DFT results

At the r2SCAN level, antifluorite Li2Te (Fm-3m) shows a ΔH$_f$ of -1.20 eV per atom. As measured, it has a formation enthalpy of -355.64 kJ/mol, or -1.2287 eV/atom (298.15 K).